Computed values

In experiments on CaCuO2 (P4/mmm), the ordered moment is 0.51 μB (for Cu). hybrid DFT (HSE06) gives CaCuO2 (P4/mmm) a largest atomic moment of 0.65 μB and a magnetisation of 0.00 T.